Computed values

Calculations on clinopyroxene cobalt metagermanate (T = 600 K) with r2SCAN+U yield a cutoff frequency for 50% of the phonon heat transport of 66 1/cm and a cutoff frequency for 90% of the phonon heat transport of 191 1/cm.